Sr2YbSbO6 (space group P21/c), at 300 K by r2SCAN → lattice thermal conductivity along the a axis within a single 100 nm grain 2.6 W/m·K, lattice thermal conductivity along the b axis within a single 100 nm grain 2.5 W/m·K, lattice thermal conductivity κL of an individual 100 nm crystallite along the c axis 2.5 W/m·K
GaGeAsSe (space group P3m1), at 600 K by r2SCAN+rVV10 → lattice thermal conductivity along the a axis within a single 100 nm grain 7.4 W/m·K, lattice thermal conductivity along the b axis within a single 100 nm grain 7.4 W/m·K, lattice thermal conductivity κL of an individual 100 nm crystallite along the c axis 0.59 W/m·K
BeSnAsP (space group Cc, #9), at T = 300 K by r2SCAN → lattice thermal conductivity along the a axis within a single 100 nm grain 8.0 W/m·K, lattice thermal conductivity along the b axis within a single 100 nm grain 7.3 W/m·K, lattice thermal conductivity κL of an individual 100 nm crystallite along the c axis 7.9 W/m·K
Tl3PS4 (space group Pnma, #62), at T = 300 K by r2SCAN+rVV10 → lattice thermal conductivity along the a axis within a single 100 nm grain 0.28 W/m·K, lattice thermal conductivity along the b axis within a single 100 nm grain 0.28 W/m·K, lattice thermal conductivity κL of an individual 100 nm crystallite along the c axis 0.26 W/m·K
Ba2Ni7F18 (space group P-1), at 300 K by r2SCAN+U → lattice thermal conductivity along the a axis within a single 100 nm grain 2.2 W/m·K, lattice thermal conductivity along the b axis within a single 100 nm grain 2.3 W/m·K, lattice thermal conductivity κL of an individual 100 nm crystallite along the c axis 2.4 W/m·K
Sr5SnTe6 (space group C2/m, #12), at T = 300 K by r2SCAN+rVV10 → lattice thermal conductivity along the a axis within a single 100 nm grain 2.5 W/m·K, lattice thermal conductivity along the b axis within a single 100 nm grain 2.2 W/m·K, lattice thermal conductivity κL of an individual 100 nm crystallite along the c axis 2.5 W/m·K
Li4GeO4 (space group Cmcm), at 300 K by r2SCAN → lattice thermal conductivity along the a axis within a single 100 nm grain 6.8 W/m·K, lattice thermal conductivity along the b axis within a single 100 nm grain 5.9 W/m·K, lattice thermal conductivity κL of an individual 100 nm crystallite along the c axis 8.3 W/m·K
NaBeAs (space group P63/mmc), at 300 K by r2SCAN → lattice thermal conductivity along the a axis within a single 100 nm grain 9.9 W/m·K, lattice thermal conductivity along the b axis within a single 100 nm grain 9.9 W/m·K, lattice thermal conductivity κL of an individual 100 nm crystallite along the c axis 2.0 W/m·K